Simulation summary

DFT (r2SCAN) gives monoclinic Ce2CrMoO6 (P21/c) a conventional cell volume (Z = 2) of 246.4 Å³ and a volume per atom of 12.32 Å³. DFT (PBEsol) predicts that MgCu2Cd (Fm-3m) has a conventional cell volume of 242.0 Å³ and a number of atoms in the cell of 16. HISS gives tetragonal Ti3NbCN3 (P4mm) a conventional cell volume (8 atoms) of 77.61 Å³ and a volume per atom of 9.701 Å³. DFT (r2SCAN) gives orthorhombic Fe2Co3Al (Cmmm) a conventional cell volume of 136.7 Å³ and a number of formula units Z of 2. DFT (PBEsol) predicts that rhombohedral NaGaIn2Cl6 (R-3) has a conventional cell volume (hexagonal axes, Z = 3) of 762.5 Å³ and a volume per atom of 25.42 Å³. DFT (PBEsol) predicts that orthorhombic Zn2GaNO2 (Cmc21) has a conventional cell volume (24 atoms) of 280.2 Å³. B3LYP gives PtSe2 (P-3m1) (remark: it relaxed far from the starting structure) a conventional cell volume (3 atoms) of 121.0 Å³. DFT (r2SCAN) gives tetragonal ordered PtHg0.5Zn0.5 (P4/mmm) a conventional cell volume (4 atoms) of 63.44 Å³. PET-MAD-S 1.6+D3(BJ) (machine-learned potential) predicts that beta-Si3N4 (P63/m) has a conventional cell volume of 144.3 Å³ and a number of atoms in the cell of 14. hybrid DFT (HSE06) predicts that tetragonal Mg2HgZnSe4 (I-42m) has a conventional cell volume of 419.5 Å³ and a number of formula units Z of 2. HSE06+D3 predicts that orthorhombic CuI (Pnma) has a conventional cell volume of 828.8 Å³ and a number of atoms in the cell of 32. DFT (PBE) predicts that rhombohedral Zn2STe (R3m) has a conventional cell volume (hexagonal axes) of 299.3 Å³ and a number of formula units Z of 3. HSEsol gives orthorhombic BaPbHf2S6 (Pmn21) a conventional cell volume (Z = 2) of 464.2 Å³. r²SCAN+rVV10 gives tetragonal SmOBr (P4/nmm) a conventional cell volume (Z = 2) of 122.8 Å³. DFT (PBEsol) predicts that NbZrTa2Si2 (I4mm) has a conventional cell volume of 204.8 Å³, a number of atoms in the cell of 12 and a volume per atom of 17.07 Å³. MACE-MPA-0 (machine-learned potential) gives orthorhombic RbCN (Pmmn) a conventional cell volume of 156.6 Å³ and a number of atoms in the cell of 6.